- NpBaK2S4 in P2/m, #10: r2SCAN+rVV10 effective DOS Nv (T = 300 K) 7.7e+19 cm^-3, valence-band separation Ev1 − Ev2 within the VBM spin channel 0.17 eV, energy offset to the valence-band maximum of the other spin channel 0.60 eV
- AgCuF6 in P312: DFT-r2SCAN effective DOS Nv (T = 300 K) 5.8e+19 cm^-3, valence-band separation Ev1 − Ev2 within the VBM spin channel 0.29 eV, energy offset to the valence-band maximum of the other spin channel 0.49 eV